First-principles data

## indium phosphate (Cmmm, No. 65)
HSE results
unit cell volume (12 atoms): 118.6 Å³

## BaAuSeF (P4/nmm, No. 129)
revPBE0 results
unit cell volume: 182.0 Å³
number of formula units Z: 2
volume per atom: 22.75 Å³

## NaOH (Pbcm)
SevenNet-l3i5+D3(BJ) (machine-learned potential) results
unit cell volume (12 atoms): 115.1 Å³
volume per atom: 9.592 Å³

## Ir2GeB2 (I4/mmm)
r²SCAN results
unit cell volume: 117.0 Å³
number of formula units Z: 2
volume per atom: 11.70 Å³

## ordered ReS1.5Se0.5 (P3m1, No. 156)
PBE+rVV10L results
conventional cell volume (6 atoms): 109.4 Å³

## NaPd2O3 (R-3m, No. 166)
MACE-MPA-0 (machine-learned potential) results
unit cell volume (hexagonal axes, 36 atoms): 547.5 Å³
volume per atom: 15.21 Å³

## MnRu3Ga2 (P-3m1)
DFT-LDA results
conventional cell volume (6 atoms): 76.84 Å³

## AuInSe2 (P3m1, No. 156)
PBE+D3(BJ) results
unit-cell volume (4 atoms): 111.9 Å³

## TiWMoCo (Imm2, No. 44)
GGA-PBEsol results
unit-cell volume: 114.1 Å³
number of atoms in the cell: 8

## γ-molybdenum monocarbide (P-6m2, No. 187)
PET-OMat-S (machine-learned potential) results
cell volume: 20.79 Å³
number of atoms in the cell: 2

## Cd3HgSeS3 (P1, No. 1)
Stillinger-Weber (force field) results
conventional cell volume (16 atoms): 409.8 Å³
volume per atom: 25.61 Å³

## Ga4PAsSb2 (I-4, No. 82)
WC results
cell volume V: 398.7 Å³
number of formula units Z: 2